Simulation summary

| compound | space group | functional | unit cell volume (5 atoms) [Å³] | volume per atom [Å³] |
|---|---|---|---|---|
| Hf₄N | Pm3̄m | PET-OMat-S (machine-learned potential) | 91.34 | 18.27 |
| I₂Mg₂S | P3m1 | r²SCAN+D3 | 146.6 | 29.33 |